DFT results

Crystal; Symmetry; Functional; Result
CaV2O4; Fd-3m; SevenNet-0 (machine-learned potential); unit cell volume (Z = 8) 707.6 Å³
ScInSi2O7; C2; MACE-MPA-0 (machine-learned potential); "unit-cell volume 268.1 Å³; number of formula units Z 2"